DFT results

Hf2TiS6 [C2/m, #12]; PET-OMat-S+D3(BJ) (machine-learned potential); unit-cell volume (18 atoms) 369.6 Å³
CrSbF10 [P21/c]; r²SCAN+U; unit-cell volume 672.0 Å³; number of atoms in the cell 48
LiTeF5 [P4/n]; r²SCAN+D4; unit-cell volume (Z = 2) 189.4 Å³
KIrAs [P4/nmm, #129]; rev-vdW-DF2; unit-cell volume (6 atoms) 165.2 Å³
SmTaON2 [Pnma]; DFT-PBE; unit-cell volume (Z = 4) 257.0 Å³; volume per atom 12.85 Å³
Er2Ni2Al [Immm, #71]; DFT-r2SCAN; unit-cell volume 179.8 Å³; number of formula units Z 2; volume per atom 17.98 Å³
SrTe2 [I4/mcm, #140]; r²SCAN-L; unit-cell volume 420.2 Å³; number of formula units Z 4
MgCN2 [R-3m]; rev-vdW-DF2; unit-cell volume (hexagonal axes) 130.6 Å³; number of formula units Z 3; volume per atom 10.88 Å³